At the DFT-HSE06 level, InZrI6 (space group No. 5) shows a maximum absolute local magnetic moment on In (atomic-sphere integration) of 0.24 μ_B and a maximum absolute local magnetic moment on Zr (atomic-sphere integration) of 0.22 μ_B.
At the r2SCAN+SOC level, hole transport in SrNb2V2O11 (space group No. 8) shows a Seebeck coefficient S at T = 300 K and doping concentration 1e+18 cm⁻³ of 659 uV/K, a Seebeck coefficient S at T = 300 K and doping concentration 1e+19 cm⁻³ of 461 uV/K, a Seebeck coefficient S at T = 300 K and doping concentration 1e+20 cm⁻³ of 266 uV/K and a Seebeck coefficient S at T = 300 K and doping concentration 1e+21 cm⁻³ of 114 uV/K.
According to r2SCAN+U, Li3Ni2SbO6 (space group No. 12) has a principal EFG component Vzz at the Ni site of 0.56 ×10²¹ V/m², a quadrupole asymmetry parameter for nickel of 0.36, a size of the Ni NMR quadrupolar coupling CQ of 2.18 MHz, a frequency of the uppermost Ni NQR line of 1.11 MHz, a principal EFG component Vzz at the Sb site of -2.55 ×10²¹ V/m² and a quadrupole asymmetry parameter for antimony of 0.83.
According to DFT-r2SCAN, Y2CuInS4 (space group No. 63) has a mean Bader atomic volume of yttrium of 14.5 Å3, a mean Bader atomic volume of copper of 13.2 Å3, a mean Bader atomic volume of indium of 26.7 Å3 and a mean Bader atomic volume of sulfur of 28.3 Å3.
At the a dielectric-dependent hybrid+SOC level, the junction between β-(In0.125Ga0.875)2O3 and β-Al0.75In0.5Ga0.75O3 on a (001) β-Al0.75In0.5Ga0.75O3 substrate shows a barrier height for electrons going from β-(In0.125Ga0.875)2O3 to β-Al0.75In0.5Ga0.75O3 of 0.264 eV, a calculated band gap of β-(In0.125Ga0.875)2O3 of 4.738 eV and a calculated band gap of β-Al0.75In0.5Ga0.75O3 of 4.942 eV.
According to r2SCAN+rVV10, KGeAs (space group No. 186) has a principal EFG component Vzz at the K site of -1.86 ×10²¹ V/m², a quadrupole asymmetry parameter for potassium of 0.00, a size of the K NMR quadrupolar coupling CQ of 2.71 MHz, a frequency of the uppermost K NQR line of 1.35 MHz, a principal EFG component Vzz at the Ge site of -10.2 ×10²¹ V/m² and a quadrupole asymmetry parameter for germanium of 0.00.
At the DFT-PBEsol level, HgZn4SeTe4 (space group No. 8) (under 6 GPa pressure) shows an electron effective mass m* of 0.08 m₀.
According to DFT-PBEsol, Pb2CdSn2S5 (space group R-3m) (-0.75% biaxial strain in the (0001) plane) has a lowest zone-center optical phonon frequency (negative if imaginary) of 39.46 cm⁻¹.
According to DFT-r2SCAN, Pr(HCO2)3 (space group No. 160) (remark: signs depend on the cell's orientation) has a r22 Pockels coefficient of -2.73 pm/V, a r51 Pockels coefficient of -1.91 pm/V, a r33 Pockels coefficient of 1.14 pm/V and a r13 Pockels coefficient of -0.76 pm/V.
At the DFT-r2SCAN level, YRu2BC (space group No. 63) shows an imaginary part of the interband dielectric function at 3 eV of 16 and an imaginary part of the interband dielectric function at 5 eV of 8.1.
According to r2SCAN+U, Na3Sr2UO6 (space group No. 12) has an energy above the convex hull of 0.0 meV per atom and a ρ of 5.23 g cm⁻³.
At the r2SCAN+rVV10 level, C6H9Cl3O (space group No. 14) shows a calculated Eg of 3.9 eV.